Computed values

| Crystal | Space group | System | Functional | Remark | Result |
|---|---|---|---|---|---|
| weberite-type La3TaO7 | - | -3% uniaxial deformation along [010], cell otherwise fixed | r²SCAN+SOC | - | strain energy 7.840 meV per atom; uniaxial stress (tension positive) -5.746 GPa |
| La3CuSnSe7 | P63 | -3% uniaxial strain along [11-20] | r²SCAN+rVV10 | - | strain energy 5.008 meV per atom; uniaxial stress (tension positive) -1.868 GPa |
| hexagonal-diamond Ge | P6_3/mmc, no. 194 | [0001], [11-20] shear strain component = +3% | MACE-MPA-0+D3(BJ) (machine-learned potential) | - | strain energy 2.698 meV per atom; τ_shear 1.248 GPa |
| Nb3CN2 | Immm, no. 71 | [010], [001] shear strain component = +3% | PET-OMAD-S (machine-learned potential) | - | strain energy 3.881 meV per atom; τ_shear 3.791 GPa |
| AlBN2 | Cm, no. 8 | +1% isotropic strain within the (100) plane | rev-vdW-DF2 | - | strain energy 3.036 meV per atom; mean in-plane normal stress in the tension-positive convention 5.449 GPa |
| Ag2AsOF5 | Imm2 | +2% biaxial strain in the (001) plane, other dimensions held | SevenNet-l3i5 (machine-learned potential) | - | strain energy 3.421 meV per atom; mean in-plane normal stress in the tension-positive convention 1.404 GPa |
| ScAlN2 | Pmmn, no. 59 | uniaxial strain ε = +3% along [100] | BLYP | - | strain energy 11.25 meV per atom; uniaxial stress (tension positive) 11.47 GPa |
| Fe3CoN4 | P-43m, no. 215 | +0.5% isotropic strain within the (001) plane | PET-OMat-S (machine-learned potential) | - | strain energy 0.264 meV per atom; mean in-plane normal stress in the tension-positive convention 0.935 GPa |
| ZnIn2Se4 | P-42m | +2% biaxial strain in the (001) plane | r²SCAN | - | strain energy 3.399 meV per atom; mean in-plane normal stress in the tension-positive convention 0.969 GPa |
| MnNi6Ga | P4/mmm, no. 123 | uniaxial strain ε = -2.4% along [001] | GGA-PBEsol | - | strain energy 2.871 meV per atom; uniaxial stress (tension positive) -3.365 GPa |
| RuWO5 | Amm2, no. 38 | +0.75% isotropic strain within the (100) plane | PET-OMat-S (machine-learned potential) | - | strain energy 2.191 meV per atom; mean in-plane normal stress in the tension-positive convention 3.311 GPa |
| Mg4CuGa | I422, no. 97 | -3% isotropic strain within the (100) plane | DFT-LDA | doubtful | strain energy 7.400 meV per atom |
| ZnTe | P6_422, no. 181 | -3% isotropic strain within the (10-10) plane | bond-order (force field) | - | strain energy 15.38 meV per atom; mean in-plane normal stress in the tension-positive convention -3.441 GPa |
| Ag2HgGeS4 | I-42m, no. 121 | -3% isotropic strain within the (001) plane | DFT-LDA | - | strain energy 7.288 meV per atom; mean in-plane normal stress in the tension-positive convention -1.825 GPa |
| scheelite YNbO4 | - | uniaxial strain ε = +0.75% along [001] | GGA-PBEsol | - | strain energy 0.394 meV per atom; uniaxial stress (tension positive) 1.381 GPa |
| Sb2SnSe5 | P1, no. 1 | -2.4% (001) biaxial strain, out-of-plane dimension fixed | r²SCAN+D3(BJ) | - | strain energy 3.654 meV per atom; mean in-plane normal stress in the tension-positive convention -0.786 GPa |
| Ca2LaInS4 | P2/m, no. 10 | +2.4% isotropic strain within the (001) plane | SCAN+rVV10 | - | strain energy 6.682 meV per atom; mean in-plane normal stress in the tension-positive convention 1.728 GPa |
| MgZnSe2 | P-4m2, no. 115 | +0.75% isotropic strain within the (001) plane | mBEEF | - | strain energy 0.986 meV per atom; mean in-plane normal stress in the tension-positive convention 0.602 GPa |
| MnPt7 | Cmmm, no. 65 | +1.5% isotropic strain within the (001) plane | SevenNet-l3i5 (machine-learned potential) | - | strain energy 4.148 meV per atom; mean in-plane normal stress in the tension-positive convention 2.767 GPa |
| Ag7Ge | Fm-3m, no. 225 | +1% isotropic strain within the (001) plane | GFN1-xTB (tight binding) | - | strain energy 0.342 meV per atom; mean in-plane normal stress in the tension-positive convention 0.398 GPa |
| Ag2ZnSiS4 | I-4, no. 82 | uniaxial strain ε = +1.6% along [110] | PET-OMat-S (machine-learned potential) | - | strain energy 1.000 meV per atom; uniaxial stress (tension positive) 0.955 GPa |
| InGa4AlN6 | P3, no. 143 | uniaxial strain ε = -0.5% along [0001] | r²SCAN+D3(BJ) | - | strain energy 0.324 meV per atom; uniaxial stress (tension positive) -1.601 GPa |
| In2Ga4NP4As | P1 | +1% biaxial strain in the (100) plane | GGA-PBEsol | - | strain energy 1.850 meV per atom; mean in-plane normal stress in the tension-positive convention 1.444 GPa |
| LiCd2InSe4 | I-42m, no. 121 | -3% isotropic strain within the (001) plane | PET-OMat-S (machine-learned potential) | - | strain energy 6.614 meV per atom; mean in-plane normal stress in the tension-positive convention -1.262 GPa |
| MgBi2O6 | P42/mnm | +2% biaxial strain in the (001) plane, other dimensions held | GGA-PBEsol | - | strain energy 7.538 meV per atom; mean in-plane normal stress in the tension-positive convention 4.918 GPa |
| Heusler HfPd2Sn | Fm-3m, no. 225 | +0.8% isotropic strain within the (001) plane | SevenNet-l3i5 (machine-learned potential) | - | strain energy -0.156 meV per atom; mean in-plane normal stress in the tension-positive convention -0.167 GPa |
| MgZn2SeTe2 | Imm2, no. 44 | [100], [010] shear strain component = +2.25% | r²SCAN+D3(BJ)-ATM+SOC | - | strain energy 0.574 meV per atom; τ_shear 0.295 GPa |
| TaNbWMo | I4/mmm | -0.5% biaxial strain in the (001) plane | MACE-MPA-0 (machine-learned potential) | - | strain energy 1.355 meV per atom; mean in-plane normal stress in the tension-positive convention -2.594 GPa |
| ZrTi5S8 | Cmmm | -1.5% uniaxial strain along [001] | r²SCAN | doubtful | strain energy 2.122 meV per atom |
| ScVO4 | P2/c | -1.6% uniaxial strain along [010] | PET-MAD-S 1.6+D3(BJ) (machine-learned potential) | - | strain energy 1.184 meV per atom; uniaxial stress (tension positive) -2.416 GPa |
| MgZn4O5 | Immm, no. 71 | +2% (001) biaxial strain, out-of-plane dimension fixed | GGA-PBEsol | - | strain energy 9.153 meV per atom; mean in-plane normal stress in the tension-positive convention 7.630 GPa |
| 15R-SiC | R3m, no. 160 | +1.6% (11-20) biaxial strain, out-of-plane dimension fixed | Tersoff (force field) | - | strain energy 9.283 meV per atom; mean in-plane normal stress in the tension-positive convention 8.903 GPa |